DFT results

Crystal & Symmetry & Theory & Result \\
\hline
Sr2HfSnO6 & P21/m & r2SCAN, averaged at 300 K & average hole effective mass 3.18 mₑ \\
LaIn2I5 & Amm2 & r2SCAN+rVV10, averaged at 300 K & average hole effective mass 0.51 mₑ \\
K$_{2}$SrCdSb$_{2}$ & Pmc2$_{1}$, No. 26 & r2SCAN+rVV10, averaged at 300 K & average hole effective mass 0.62 mₑ \\
InRhSe2Cl2 & P21/m & r2SCAN+rVV10, averaged at 300 K & average hole effective mass 0.49 mₑ \\
CrCl2 & Pnnm & r2SCAN+rVV10, averaged at 300 K & average hole effective mass 11.27 mₑ \\
BeGeN$_{2}$ & Pmc2$_{1}$, No. 26 & r2SCAN, averaged at 300 K & average hole effective mass 1.05 mₑ \\
CaBiS2I & C2/m & r2SCAN, averaged at 300 K & average hole effective mass 1.36 mₑ \\
ordered Mg$_{0.5}$Hg$_{0.5}$O & R-3m, No. 166 & r2SCAN+rVV10, averaged at 300 K & average hole effective mass 2.09 mₑ \\
rhombohedral lanthanum nickel manganite & - & r2SCAN+U, averaged at 300 K & average hole effective mass 0.93 mₑ \\
LiLuS$_{2}$ & R-3m, No. 166 & a calculation of effective masses (r2SCAN on HSE06's structure, without spin-orbit coupling) & average hole effective mass 0.92 mₑ; conduction-band density of states effective mass 1.18 mₑ; effective electron mass m$_{n}$* in the direction of lowest mass 0.42 mₑ; largest principal value of the conduction-band effective mass tensor 0.57 mₑ; splitting between the lowest and next conduction bands at the conduction band minimum 3.22 eV; hole DOS mass 2.46 mₑ \\
lutetium chloride & P6$_{3}$/mmc, No. 194 & r2SCAN+D4, averaged at 300 K & average hole effective mass 1.92 mₑ \\
Ba$_{2}$CrSe$_{2}$Br$_{2}$ & I4/mmm, No. 139 & r2SCAN+rVV10, averaged at 300 K & average hole effective mass 1.92 mₑ \\